Calculated properties

La<sub>4</sub>LiRhSi<sub>4</sub> [P2<sub>1</sub>/m, no. 11] was studied in PBE, where its unit cell volume equals 465.8 Å³ and its number of formula units Z equals 2.
TaRhPtCu [F-43m] was studied in HISS, where its unit cell volume equals 231.9 Å³ and its number of atoms in the cell equals 16.
Within MACE-MPA-0 (machine-learned potential), Li<sub>3</sub>O<sub>4</sub>V [C2/m, no. 12] is found to have a cell volume V (16 atoms) of 142.2 Å³.
Within r2SCAN, Pd<sub>3</sub>Si<sub>5</sub>Sr<sub>2</sub> [Ibam, no. 72] is found to have a unit cell volume of 730.4 Å³, a number of atoms in the cell of 40 and a volume per atom of 18.26 Å³.
MnNb<sub>5</sub> [Cmmm, no. 65] was studied in HSE06, where its unit-cell volume equals 199.8 Å³ and its number of atoms in the cell equals 12.
Within PET-OMat-S (machine-learned potential), NbWCN [P3m1] is found to have a conventional cell volume of 43.65 Å³ and a number of atoms in the cell of 4.
CuF<sub>2</sub>SSb [Cmcm, no. 63] was studied in r2SCAN, where its unit cell volume (20 atoms) equals 342.1 Å³.
Within r2SCAN+D4, F<sub>4</sub>N<sub>3</sub>Y<sub>5</sub> [I4/mmm, no. 139] is found to have a volume of the conventional unit cell (Z = 2) of 318.7 Å³.
CsCrNbCl6 [Cc] was studied in r2SCAN+U+rVV10, where its unit-cell volume equals 1100 Å³ and its number of atoms in the cell equals 36.
Within r2SCAN, CoCuMg<sub>2</sub>Zn<sub>2</sub> [C2/m, no. 12] is found to have a cell volume V (Z = 2) of 172.7 Å³ and a volume per atom of 14.39 Å³.
Within PBE, Hf8AlGa3 [P422] is found to have a volume of the conventional unit cell of 239.4 Å³ and a number of formula units Z of 1.
Within PBE, B2 AlRu [Pm-3m, no. 221] is found to have a unit cell volume of 27.09 Å³ and a number of formula units Z of 1.
BaGe<sub>2</sub>KPt<sub>6</sub> [I4mm, no. 107] was studied in r2SCAN, where its volume of the unit cell (Z = 2) equals 396.6 Å³.
Within PET-OMAD-S (machine-learned potential), AlGa<sub>2</sub>P<sub>3</sub> [I-4m2, no. 119] is found to have a unit cell volume of 242.7 Å³, a number of atoms in the cell of 12 and a volume per atom of 20.23 Å³.
BFePd [Cm, no. 8] was studied in MACE-MPA-0 (machine-learned potential), where its conventional cell volume equals 254.9 Å³, its number of formula units Z equals 8 and its volume per atom equals 10.62 Å³.
Within r2SCAN+rVV10, Ra<sub>5</sub>Sb<sub>4</sub>Te<sub>3</sub> [C2/m, no. 12] is found to have a unit cell volume of 1059 Å³ and a number of formula units Z of 2.
Within TM, CKP [Cc, no. 9] is found to have a volume of the unit cell of 338.1 Å³ and a number of atoms in the cell of 12.
spinel CuRh2S4 [Fd-3m] was studied in BEEF-vdW, where its unit cell volume (56 atoms) equals 979.4 Å³.
Within rev-vdW-DF2, BaSnPCl [R3m] is found to have a unit cell volume (hexagonal axes) of 378.0 Å³ and a number of formula units Z of 3.
CuLiO<sub>4</sub>Sr<sub>2</sub> [P4/mmm, no. 123] was studied in r2SCAN, where its cell volume equals 105.3 Å³ and its number of atoms in the cell equals 8.
Within r2SCAN+rVV10, Mg<sub>6</sub>Sb<sub>2</sub>Te<sub>3</sub> [I-4m2, no. 119] is found to have a volume of the conventional unit cell (22 atoms) of 691.2 Å³ and a volume per atom of 31.42 Å³.
H<sub>2</sub>O<sub>4</sub>ScY [R-3m, no. 166] was studied in r2SCAN, where its cell volume V (hexagonal axes, 24 atoms) equals 266.4 Å³ and its volume per atom equals 11.10 Å³.
Within PET-MAD-S 1.6 (machine-learned potential), BiPtSe [P2<sub>1</sub>3, no. 198] is found to have a unit cell volume of 276.2 Å³ and a number of atoms in the cell of 12.
NiPd<sub>3</sub> [C2/c, no. 15] was studied in r2SCAN, where its volume of the unit cell equals 226.5 Å³, its number of atoms in the cell equals 16 and its volume per atom equals 14.16 Å³.
Within PBE, CoNiSi<sub>2</sub>Ti<sub>2</sub> [P2<sub>1</sub>/m, no. 11] is found to have a unit cell volume (Z = 2) of 157.6 Å³ and a volume per atom of 13.13 Å³.
Hf<sub>3</sub>Zn [Pm-3m, no. 221] was studied in PET-OMat-S (machine-learned potential), where its unit-cell volume equals 80.14 Å³, its number of atoms in the cell equals 4 and its volume per atom equals 20.04 Å³.
Within r2SCAN+rVV10, Ba<sub>3</sub>CoO<sub>5</sub> [P4/ncc, no. 130] is found to have a cell volume of 609.8 Å³, a number of atoms in the cell of 36 and a volume per atom of 16.94 Å³.
HfNi<sub>2</sub>Si<sub>2</sub> [I4/mmm, no. 139] was studied in MS-PBEl, where its unit cell volume (Z = 2) equals 133.3 Å³ and its volume per atom equals 13.33 Å³.
GeO<sub>6</sub>Si<sub>2</sub> [C2, no. 5] was studied in PET-OMAD-S (machine-learned potential), where its unit cell volume (Z = 2) equals 235.7 Å³ and its volume per atom equals 13.09 Å³.
Within LDA, wurtzite GaN [P63mc] is found to have a volume of the unit cell (Z = 2) of 44.20 Å³ and a volume per atom of 11.05 Å³.
Within PBEsol, AlNi<sub>2</sub>Si<sub>2</sub> [P-3m1, no. 164] is found to have a cell volume V of 62.53 Å³ and a number of formula units Z of 1.
Within PET-OMat-S (machine-learned potential), InSmSr<sub>2</sub> [Fm-3m, no. 225] is found to have a unit-cell volume of 598.5 Å³, a number of formula units Z of 4 and a volume per atom of 37.41 Å³.